DFT results

Y$_{5}$NiAu$_{4}$ (101) (No. 123), 10.3 Å thin film; HSE06 hybrid DFT; calculated band gap 0.00 eV
Dy$_{2}$O$_{2}$(CN$_{2}$) (No. 164), valence-band holes; HSE06 hybrid DFT; Seebeck coefficient at 300 K (doping 1e+18 per cm³) 721 μV/K; Seebeck coefficient at 300 K (doping 1e+19 per cm³) 522 μV/K; Seebeck coefficient at 300 K (doping 1e+20 per cm³) 324 μV/K; Seebeck coefficient at 300 K (doping 1e+21 per cm³) 130 μV/K
AlO(OH) (Pmn21); r2SCANh; formation energy -2.49 eV/atom [experiment: AlO(OH) (boehmite, Cmcm): formation enthalpy = -987.4 kJ/mol (298 K)]
Y$_{6}$Ni$_{2}$Bi (No. 71); r2SCAN meta-GGA; formation energy -0.39 eV/atom